{"formula": "Ca2Ni5O12", "sg": "P-1", "xc": "PBEsol", "unit cell volume [Å³]": 213.0, "number of atoms in the cell": 19}
{"formula": "W3MoSe8", "sg": "Pmm2", "xc": "PBE+D3(BJ)", "unit cell volume [Å³]": 238.1, "number of atoms in the cell": 12, "volume per atom [Å³]": 19.84}
{"formula": "Hf2Se", "sg": "P-3m1", "xc": "r²SCAN+rVV10", "unit cell volume (Z = 1) [Å³]": 62.22}
{"formula": "Ti2Si", "sg": "I4/mcm", "xc": "PBEsol", "volume of the unit cell (Z = 4) [Å³]": 181.6, "volume per atom [Å³]": 15.13}
{"formula": "ordered GaSb0.25As0.75", "sg": "P-43m", "xc": "PET-OMAD-S (machine-learned potential)", "unit cell volume (8 atoms) [Å³]": 192.9}
{"formula": "SrBe2P2", "sg": "I4/mmm", "xc": "SCAN", "unit-cell volume [Å³]": 167.9, "number of atoms in the cell": 10}
{"formula": "GeSi2", "sg": "P3m1", "xc": "BLYP", "volume of the conventional unit cell [Å³]": 137.8, "number of atoms in the cell": 6}
{"formula": "SrMgZn17", "sg": "R3m", "xc": "r2SCAN", "cell volume (hexagonal axes, Z = 3) [Å³]": 903.4, "volume per atom [Å³]": 15.85}